Simulation summary

Q: What does DFT-r2SCAN give for CaGa$_3$Rh(100) surface [No. 107] (12.6 Å film) (remark: doubtful: the cell's symmetry or starting geometry may have kept it from a lower structure)?
A: The density of states within about 0.2 eV of the Fermi level is 0.502 states/eV per atom.

Task: estimate the DFT (LDA) result for BiO$_6$Ru$_2$ [No. 162] (+3% biaxial strain in the (0001) plane, other dimensions held) (remark: doubtful: the average over energy may be far from the value at the Fermi level itself, and can even change the other way).
Answer: density of states within about 0.2 eV of the Fermi level 0.778 states/eV per atom

Q: What does r2SCAN+D3(BJ) give for ZrTiSe4 [P2/m] (-2% uniaxial strain along [010])?
A: The density of states within about 0.2 eV of the Fermi level is 0.108 states/eV per atom, the energy relative to the unstrained cell is 3.417 meV/atom and the uniaxial stress, positive in tension is -2.265 GPa.

Q: What does DFT-r2SCAN give for V3Mo2 [I4/mmm]?
A: The density of states within about 0.2 eV of the Fermi level is 0.987 states/eV per atom, the Drude plasma energy (mean over directions) is 6.896 eV, the Drude plasma energy (in the basal plane) is 7.292 eV, the Drude plasma energy (along c) is 6.026 eV, the resistivity times mean free path, ρλ (mean over directions) is 5.915 10⁻¹⁶ Ω m² and the resistivity times mean free path, ρλ (in the basal plane) is 5.266 10⁻¹⁶ Ω m².

Q: What does revTPSS give for WTlCl6 [F-43m]?
A: The density of states within about 0.2 eV of the Fermi level is 1.094 states/eV per atom.

Q: What does r2SCAN-L give for Cu$_2$Yb [No. 227]?
A: The density of states within about 0.2 eV of the Fermi level is 0.698 states/eV per atom.

Task: estimate the DFT-HSE06 result for CaGaLiNi [No. 160].
Answer: density of states within about 0.2 eV of the Fermi level 0.530 states/eV per atom, shear modulus (Hill average) 21.15 GPa, Young's modulus (Hill average) 55.19 GPa, elastic constant C11 100.4 GPa, elastic constant C12 51.76 GPa and elastic constant C13 26.23 GPa

Task: estimate the rVV10 result for Mg2Pb3 [R-3m] (+3.6% shear strain between [0001] and [11-20]) (remark: doubtful).
Answer: density of states within about 0.2 eV of the Fermi level 0.492 states/eV per atom